DFT results

compound	functional	remark	ion-clamped dielectric constant	ε_s
a-Si–As–Se (13 at.% Si, 31 at.% As and 56 at.% Se)	r²SCAN+rVV10	a learned potential made the glass	6.49	8.31